DFT results

Formula	Space group	System	Functional	Remark	Result
TiSi2O6	C2/c	Cl on O's site, site 8f at 0.14 0.24 0.22	HSE	further charges may be stable	trap level E$_t$ − E$_v$ (+/0) 3.72 eV; trap depth E$_c$ − E$_t$ (+/0) 1.49 eV
monoclinic hafnia	-	Lu$_{\mathrm{Hf}}$-F$_{\mathrm{i}}$ complex	HSE	Lu_Hf–F_i(0) can rearrange into a lower defect; the host may rearrange around Lu_Hf–F_i(0); the host may rearrange around Lu_Hf–F_i(-1); Lu_Hf–F_i can rearrange into a lower defect	trap level E$_t$ − E$_v$ (0/-) 0.85 eV; trap depth E$_c$ − E$_t$ (0/-) 4.84 eV
zinc-blende SiGe	F-43m	P on Si's site next to a vacancy of Si, an ordered alloy	HSE	P_Si–v_Si(+1) can rearrange into a lower defect; P_Si–v_Si can rearrange into a lower defect; at or just beyond a band edge in HSE06	trap level E$_t$ − E$_v$ (2+/+) -0.08 eV; trap depth E$_c$ − E$_t$ (2+/+) 1.18 eV
BiCa$_2$NSr	#123	Bi$_{\mathrm{N}}$ center	r2SCAN+rVV10 with HSE06 band edges	-	trap level E$_t$ − E$_v$ (+/0) 0.17 eV; trap depth E$_c$ − E$_t$ (+/0) 0.66 eV
ordered Hg$_{0.5}$Cd$_{0.5}$S	#31	Fe$_{\mathrm{Cd}}$ center	r2SCAN+rVV10 with HSE06 band edges	-	trap level E$_t$ − E$_v$ (+/0) 0.93 eV; trap depth E$_c$ − E$_t$ (+/0) 0.31 eV
calcium metagermanate perovskite	#62	O$_{\mathrm{i}}$ center	HSE	-	trap level E$_t$ − E$_v$ (+/0) 0.69 eV; trap depth E$_c$ − E$_t$ (+/0) 3.20 eV; trap level E$_t$ − E$_v$ (0/2-) 3.82 eV; trap depth E$_c$ − E$_t$ (0/2-) 0.06 eV
silver nitrate	#161	V$_{\mathrm{Ag}}$ center	r2SCAN with HSE06 band edges	further charges may be stable	trap level E$_t$ − E$_v$ (0/-) 1.35 eV; trap depth E$_c$ − E$_t$ (0/-) 2.23 eV
β-NaFeO2-type magnesium silicon nitride	-	Fe$_{\mathrm{Mg}}$ center	HSE	-	trap level E$_t$ − E$_v$ (+/0) 1.63 eV; trap depth E$_c$ − E$_t$ (+/0) 3.90 eV; trap level E$_t$ − E$_v$ (0/-) 4.50 eV; trap depth E$_c$ − E$_t$ (0/-) 1.03 eV
Nb$_2$O$_{15}$P$_4$	#4	F$_{\mathrm{O}}$ center, crystallographic site 2a located at 0.16, 0.21, 0.32	r2SCAN with HSE06 band edges	further charges may be stable	trap level E$_t$ − E$_v$ (+/0) 3.88 eV
ordered Hf$_{0.25}$Ti$_{0.75}$O$_2$	#2	Ti$_{\mathrm{i}}$ center	DD-RSH-CAM	-	trap level E$_t$ − E$_v$ (4+/3+) 2.94 eV; trap depth E$_c$ − E$_t$ (4+/3+) 1.93 eV; trap level E$_t$ − E$_v$ (3+/2+) 3.69 eV
NOSe$_2$Tb$_3$	#12	V$_{\mathrm{O}}$ center	r2SCAN with HSE06 band edges	further charges may be stable; 4f levels left out	trap level E$_t$ − E$_v$ (2+/+) 1.66 eV; trap depth E$_c$ − E$_t$ (2+/+) 1.27 eV; trap level E$_t$ − E$_v$ (+/0) 2.36 eV; trap depth E$_c$ − E$_t$ (+/0) 0.58 eV
4H-silicon carbide	-	C$_{\mathrm{i}}$-F$_{\mathrm{i}}$ complex	r²SCAN	the host may rearrange around C_i–F_i(+1); the host may rearrange around C_i–F_i(0)	trap level E$_t$ − E$_v$ (+/0) 1.34 eV
corundum (aluminum oxide)	-	P$_{\mathrm{O}}$ center	r2SCAN with HSE06 band edges	further charges may be stable	trap level E$_t$ − E$_v$ (+/0) 3.56 eV; trap depth E$_c$ − E$_t$ (+/0) 4.53 eV; trap level E$_t$ − E$_v$ (0/-) 4.61 eV; trap depth E$_c$ − E$_t$ (0/-) 3.49 eV
FO$_3$TaZn	#2	W$_{\mathrm{Ta}}$ center	HSE	-	trap level E$_t$ − E$_v$ (+/0) 3.99 eV; trap depth E$_c$ − E$_t$ (+/0) 1.99 eV; trap level E$_t$ − E$_v$ (0/-) 4.94 eV; trap depth E$_c$ − E$_t$ (0/-) 1.04 eV; trap level E$_t$ − E$_v$ (-/3-) 5.93 eV; trap depth E$_c$ − E$_t$ (-/3-) 0.05 eV
Nb$_9$O$_{25}$P	#82	H$_{\mathrm{i}}$ center	HSE	further charges may be stable; By its imaginary polar vibration the perfect crystal would distort at 0 K, and these numbers are for the undistorted form	trap level E$_t$ − E$_v$ (+/0) 3.69 eV; trap depth E$_c$ − E$_t$ (+/0) 0.00 eV
ordered In$_{0.5}$Al$_{0.5}$P	#115	Al$_{\mathrm{i}}$ center	HSE	-	trap level E$_t$ − E$_v$ (3+/2+) 1.04 eV; trap depth E$_c$ − E$_t$ (3+/2+) 1.23 eV; trap level E$_t$ − E$_v$ (2+/+) 1.42 eV; trap depth E$_c$ − E$_t$ (2+/+) 0.85 eV; trap level E$_t$ − E$_v$ (+/-) 2.06 eV; trap depth E$_c$ − E$_t$ (+/-) 0.21 eV